DFT results

Task: estimate the BEEF-vdW result for Ba<sub>4</sub>CuAuSb<sub>2</sub> (P4/mmm).
Answer: volume of the conventional unit cell 289.1 Å³, number of atoms in the cell 8 and volume per atom 36.14 Å³

Q: What does MACE-MPA-0 (machine-learned potential) give for Li<sub>4</sub>Ti<sub>2</sub>SiGeO<sub>10</sub> (P-4m2)?
A: The volume of the conventional unit cell is 196.3 Å³ and the number of formula units Z is 1.

Task: estimate the vdW-DF-cx result for ordered MgS<sub>0.75</sub>Te<sub>0.25</sub> (Cm).
Answer: unit cell volume 412.5 Å³, number of atoms in the cell 16 and volume per atom 25.78 Å³

Task: estimate the PET-MAD-S 1.6 (machine-learned potential) result for Hg<sub>2</sub>Zn<sub>3</sub>S<sub>2</sub>Te<sub>3</sub> (R3m).
Answer: unit cell volume (hexagonal axes) 821.5 Å³ and number of formula units Z 3

Q: What does r2SCAN+rVV10 give for Sc<sub>2</sub>Ge<sub>5</sub>Te<sub>9</sub> (P31m)?
A: The cell volume V is 481.3 Å³ and the number of formula units Z is 1.

Task: estimate the HSEsol result for BaLaHfIrS<sub>6</sub> (P2<sub>1</sub>).
Answer: unit-cell volume (20 atoms) 427.8 Å³ and volume per atom 21.39 Å³

Q: What does MS2 give for indium(III) chloride (InCl<sub>3</sub>) (C2/m)?
A: The cell volume V (Z = 4) is 462.7 Å³.

Task: estimate the DFT-LDA result for Hf<sub>4</sub>PbGeAs<sub>6</sub> (I-42m).
Answer: cell volume V 453.6 Å³, number of formula units Z 2 and volume per atom 18.90 Å³

Q: What does HSE06 hybrid DFT give for ZnGaSnAs<sub>3</sub> (C222<sub>1</sub>)?
A: The volume of the conventional unit cell is 591.1 Å³, the number of formula units Z is 4 and the volume per atom is 24.63 Å³.

Task: estimate the PET-OMat-S (machine-learned potential) result for gold (Au).
Answer: conventional cell volume 71.76 Å³, number of atoms in the cell 4 and volume per atom 17.94 Å³

Task: estimate the r2SCAN meta-GGA result for Na<sub>12</sub>BeTe<sub>3</sub>F<sub>8</sub> (I-43m).
Answer: volume of the conventional unit cell (Z = 2) 831.8 Å³ and volume per atom 17.33 Å³

Q: What does rigid-ion Morse (force field) give for Sr<sub>2</sub>ZrSnO<sub>6</sub> (P4/m)?
A: The unit cell volume is 137.7 Å³ and the number of formula units Z is 1.

Task: estimate the PET-OMat-S (machine-learned potential) result for Ta<sub>2</sub>WTi<sub>2</sub> (I4mm).
Answer: unit cell volume (10 atoms) 172.8 Å³ and volume per atom 17.28 Å³

Q: What does r2SCAN+U give for AlVO<sub>3</sub> (P-1)?
A: The cell volume is 93.40 Å³ and the number of atoms in the cell is 10.

Task: estimate the DFT (PBE) result for NaSnSbS<sub>3</sub> (P3m1).
Answer: unit-cell volume 145.3 Å³, number of formula units Z 1 and volume per atom 24.21 Å³

Q: What does HSE06 hybrid DFT give for V<sub>6</sub>SiAs (Pm-3)?
A: The unit cell volume is 102.1 Å³ and the number of formula units Z is 1.

Task: estimate the r2SCAN meta-GGA result for LiCaSb (F-43m).
Answer: unit cell volume (Z = 4) 296.9 Å³

Task: estimate the DFT (PBEsol) result for ordered Rb<sub>2</sub>Al<sub>2.5</sub>In<sub>0.5</sub> (Imm2).
Answer: cell volume V (20 atoms) 646.9 Å³

Q: What does r2SCAN+rVV10 give for Mn3CoSb5 (C2221)?
A: The conventional cell volume (Z = 12) is 2244 Å³ and the volume per atom is 20.78 Å³.

Task: estimate the r2SCAN meta-GGA result for Rh2B (Pnnm).
Answer: cell volume 71.58 Å³ and number of atoms in the cell 6

Q: What does r2SCAN meta-GGA give for La<sub>2</sub>AuGe<sub>3</sub> (Imm2)?
A: The unit cell volume (Z = 2) is 287.0 Å³.

Q: What does PBEsol+D3(BJ) give for Hg<sub>2</sub>Zn<sub>2</sub>SeTe<sub>3</sub> (P-4m2)?
A: The volume of the conventional unit cell is 227.8 Å³ and the number of formula units Z is 1.

Task: estimate the r2SCAN meta-GGA result for ScPt<sub>3</sub> (P6<sub>3</sub>/mmc).
Answer: volume of the unit cell (8 atoms) 127.2 Å³

Task: estimate the MACE-MPA-0 (machine-learned potential) result for Co2Ni3PtGe6 (Pm).
Answer: cell volume V (12 atoms) 164.7 Å³ and volume per atom 13.73 Å³

Task: estimate the DFT (PBEsol) result for MgGa<sub>2</sub>Zn<sub>2</sub> (I4/mmm).
Answer: cell volume V 173.2 Å³ and number of formula units Z 2

Q: What does rVV10 give for Nb<sub>2</sub>PtS<sub>4</sub>Se<sub>2</sub> (P3m1)?
A: The unit cell volume is 188.6 Å³ and the number of formula units Z is 1.

Q: What does SevenNet-l3i5 (machine-learned potential) give for CaGa2SiO6 (Cc)?
A: The cell volume V (Z = 4) is 465.1 Å³.

Task: estimate the r2SCAN meta-GGA result for Ba2Mg3In5 (P-4m2).
Answer: unit cell volume (10 atoms) 301.5 Å³ and volume per atom 30.15 Å³

Q: What does HISS give for nickel monoboride (NiB) (Cmcm)?
A: The unit cell volume (Z = 4) is 61.65 Å³ and the volume per atom is 7.706 Å³.

Task: estimate the SCAN+rVV10 result for C<sub>7</sub>H<sub>8</sub>Se (P2<sub>1</sub>).
Answer: cell volume V (32 atoms) 330.7 Å³

Q: What does PET-MAD-S 1.6 (machine-learned potential) give for YSc2Al3N6 (Cm)?
A: The unit cell volume (24 atoms) is 261.0 Å³.

Task: estimate the r2SCAN+D4 result for LiCuGe<sub>3</sub>Te<sub>4</sub> (P3m1).
Answer: unit cell volume (9 atoms) 247.5 Å³ and volume per atom 27.50 Å³